bismuth bromide (space group R3̄, #148) was studied in MACE-MPA-0+D3(BJ) (machine-learned potential), where its shear modulus (Hill average) equals 5.90 GPa, its Young's modulus (Hill average) equals 15.06 GPa, its elastic constant C11 equals 21.20 GPa, its elastic constant C12 equals 9.20 GPa, its elastic constant C13 equals 5.81 GPa and its elastic constant C33 equals 18.15 GPa.